{"compound": "La2Co5Ga4", "space_group": "Fmmm", "method": "DFT-r2SCAN", "electrons per atom (filled shells, Ga 4s)": 1.2, "band centre from the Fermi level (filled shells, Ga 4s) [eV]": -6.78, "electrons per atom (filled shells, Ga 4p)": 2.4, "band centre from the Fermi level (filled shells, Ga 4p) [eV]": -2.84}
{"compound": "NaScVBr6", "space_group": "P-31c, No. 163", "method": "r²SCAN+U+rVV10", "effective density of valence states at 300 K [per cm³]": 9.7e+20, "distance to the next valence band of its spin [eV]": 0.00, "distance to the valence top of the other spin [eV]": 1.45}
{"compound": "ZrPdZn2", "space_group": "Cmcm, No. 63", "method": "DFT-r2SCAN", "field gradient Vzz (Zr) [×10²¹ V/m²]": 3.31, "field gradient's asymmetry (Zr)": 0.30, "quadrupole coupling size (Zr) [MHz]": 14.1, "highest NQR line (Zr) [MHz]": 4.16, "field gradient Vzz (Pd) [×10²¹ V/m²]": 6.34, "field gradient's asymmetry (Pd)": 0.68}
{"compound": "LaPd2Si2", "space_group": "P4/nmm, No. 129", "method": "DFT-r2SCAN", "mean Bader basin volume (La) [Å³]": 20.7, "mean Bader basin volume (Pd) [Å³]": 20.1, "mean Bader basin volume (Si) [Å³]": 15.5}